Calculated properties

According to r2SCAN+SOC, Ni7Ir3 [C2/m] has a magnetic anisotropy energy density of 12.4 MJ/m³, an E_MAE of 0.92 meV per magnetic atom, a μ₀H_a of 39 T, a magnetic hardness parameter √(K/(μ₀M_s²)) of 4.96, a theoretical (BH)_max of 127 kJ/m³ and a μ₀M_spin of 0.80 T.
According to r2SCAN with HSE06 band edges, the point defect Li_Mg in orthorhombic MgGeN2 (remark: further charges may be stable) has a number of unpaired electrons in the 0 charge state of 1 and a number of unpaired electrons in the -1 charge state of 0.00.
According to r2SCAN+U, BaNpVO6 [P312] has an energy above the ground-state hull of 144 meV atom⁻¹ and a density ρ of 6.06 g/cm3.
According to r2SCAN meta-GGA, Fr2NaAl3F12 [R-3m] has an energy above the ground-state hull of 0.0 meV atom⁻¹, a density ρ of 4.89 g/cm3 and a formation energy per atom including spin-orbit coupling of -3.651 eV atom⁻¹.
According to r2SCAN meta-GGA, Pr3Ni2Ga2 [Pbcm] has a g(EF) of 0.64 per eV per atom.
At the DD-r2SCANH level, InGaO3 II (-1.5% [11-20] uniaxial strain) shows a calculated lowest direct band-gap energy E_dir of 4.633 eV. In experiments on unstrained InGaO3 (β-Ga2O3 type, C2/m), the band gap is 3.3 eV (approximate).
According to r2SCAN meta-GGA, Ba3(BO3)As [P63/mmc] has an energy above the ground-state hull of 0.0 meV atom⁻¹, an energy of cohesion of 5.50 eV atom⁻¹ and a density ρ of 4.91 g/cm3.
According to r2SCAN+rVV10, C22H26F4I2N4O2 [P-1] has a per-atom electron population of the occupied N(2p) states of 3.7, an occupied N 2p band center relative to the valence band maximum of -4.49 eV, a per-atom electron population of the occupied I(5p) states of 4.9, an occupied I 5p band center relative to the valence band maximum of -0.64 eV, a per-atom electron population of the occupied F(2p) states of 5.2 and an occupied F 2p band center relative to the valence band maximum of -5.59 eV.
At the BLYP level, Ti6NbAl5 [P2/m] (at 4 GPa) shows a N(E) within ~0.4 eV of EF of 0.830 states/eV per atom.
According to r2SCAN meta-GGA, Co3PdPt12 [P4/mmm] has a Co 3d contribution to N(EF) in states per eV per Co atom of 0.54, a Pd 4d contribution to N(EF) in states per eV per Pd atom of 0.71 and a Pt 5d contribution to N(EF) in states per eV per Pt atom of 0.86.
According to r2SCAN meta-GGA, TiGeF6 [R3] has an average volume per atom of 16 Å³ per atom.
At the r2SCAN+rVV10 level, C8H18Si2 [P2_1/c] shows a K/G of 1.97, a longitudinal elastic wave velocity (vl) of 3.75 km s⁻¹, a transverse wave speed cT of 2.06 km s⁻¹, a mean sound velocity vm of 2.30 km s⁻¹, a θD of 319 K and a minimal lattice thermal conductivity (k_min) of 0.95 W/(m·K).
According to r2SCAN meta-GGA, the (01-12) surface of Ba3CoNb2O9 [P-3m1] has a surface IP of 4.1 eV.
At the r2SCAN with HSE06's shift level, a-GeSbSeS (atomic ratio Ge:Sb:Se:S = 20:26:5:49) (remark: a learned potential made the glass; this method failed a lab check: Tauc gap, between like materials) shows a calculated optical band gap Eg from the Tauc plot of 1.33 eV.
According to r2SCAN+U, Mg3MnFe4Mo4O16 [C2/m] has an average volume per atom of 11 Å³ per atom.
At the Meep, on r2SCAN level, Fe6Ge2B [P-62m] shows a 365 nm extinction ratio as a wire-grid polarizer of 27.5 dB and a WGP transmittance at 365 nm of 66 %.
According to HSE06+SOC, electrons in monoclinic Li2TiO3 has a maximum power factor divided by relaxation time at 300 K of 14 ×10¹⁰ W/(m K² s) and a maximum power factor divided by relaxation time at 900 K of 29 ×10¹⁰ W/(m K² s).
At the HSE06 hybrid DFT level, C3H7N2NaO5 [P212121] shows a calculated smallest valence-to-conduction band separation at the same k-point of 5.40 eV and a calculated band gap including spin-orbit coupling of 5.40 eV.
According to r2SCAN meta-GGA, Sc2NiZn3 [R-3m] has a shortest Zn–Zn distance of 2.55 Å, a Ni–Zn nearest-neighbor distance of 2.56 Å and a Sc–Ni nearest-neighbor distance of 2.98 Å.
According to r2SCAN+U, Tb5Mn2O12 [C2/m] (remark: 4f levels left out) has a total moment (4f moments not included) of 5 μB per formula unit, a magnetisation excluding the 4f contribution of 0.24 T and a Fermi-level spin polarization in percent (4f moments excluded) of 98.
According to r2SCAN+rVV10, K3NbTe4 [I-43m] has a net magnetic moment μ of 0.0 μB per atom.
At the r2SCAN+SOC level, holes in Hf(CN2)2 [Pbcn] shows a maximum power factor divided by relaxation time at 600 K of 21 ×10¹⁰ W/(m K² s) and a maximum power factor divided by relaxation time at 900 K of 27 ×10¹⁰ W/(m K² s).
At the HSE06 hybrid DFT level, ZnSbN [Cm] shows a calculated Eg of 0.0 eV.
At the r2SCAN meta-GGA level, CsTeF5 [Pnma] shows an electronic contribution to the dielectric constant of 2.20, a lattice contribution to the static dielectric constant of 3.78, a refraction index of 1.48, a double refraction of 0.074, a below-bandgap Fresnel reflectance of 0.038 and an electronic polarisability of 9.54 Å³ per formula unit.
According to HSE06 hybrid DFT, the point defect N_i in a-TiO2 (averaged over sites) (remark: this method failed its lab check; a learned potential made the glass) has a (+1/0) defect level above the top of the valence band of 2.35 eV, a (+1/0) defect level below the bottom of the conduction band of 1.90 eV, a (0/−1) defect level above the top of the valence band of 2.92 eV, a (0/−1) defect level below the bottom of the conduction band of 1.32 eV, a (−1/−2) defect level above the top of the valence band of 3.77 eV and a (−1/−2) defect level below the bottom of the conduction band of 0.47 eV.
According to r2SCAN meta-GGA, Sc2FeCo2 [Immm] has a shear elastic modulus of 37.3 GPa, a modulus of elasticity of 101 GPa, a Poisson ratio (ν) of 0.35, a density ρ of 5.66 g/cm3, a B of 114 GPa and an elastic anisotropy (universal index) of 1.4.
At the r2SCAN+U level, AlVF6 [R-3] shows an elastic stiffness C11 of 89.9 GPa, an elastic stiffness C12 of -28.8 GPa, an elastic stiffness C13 of 32.9 GPa, an elastic stiffness C33 of 137 GPa, an elastic stiffness C44 of 73.4 GPa and an elastic stiffness C14 of -33.5 GPa.
At the r2SCAN+U level, CuNi3O4 [I4/mmm] shows a net magnetic moment μ of 0.0 μB per atom.
According to r2SCAN meta-GGA, GdV6Sn6 [P6/mmm] has a percent change in lattice parameter a per 1% change in volume of 0.38 and a % change in c per 1% change in cell volume of 0.24.
According to r2SCAN+rVV10, GeAs2Se4 [R-3m] has a percent change in lattice parameter a per 1% change in volume of 0.15 and a % change in c per 1% change in cell volume of 0.70.
According to r2SCAN meta-GGA, Mn2NiZnN [P4/mmm] has a principal EFG component Vzz at the Mn site of -8.87 ×10²¹ V/m², a manganese electric field gradient (EFG) asymmetry parameter of 0.08, a modulus of the manganese nuclear quadrupole coupling e²Qq/h of 70.7 MHz, a highest NQR transition frequency for Mn of 21.2 MHz, a principal EFG component Vzz at the Ni site of -0.37 ×10²¹ V/m² and a nickel electric field gradient (EFG) asymmetry parameter of 0.65.
According to r2SCAN with HSE06 band edges, the point defect Li_Sr in Sr2CaBN3 [P4/mmm] (Δμ at the growth limit of lowest defect ΔHf) (remark: further charges may be stable) has a defect formation enthalpy with the Fermi energy at midgap of 0.98 eV.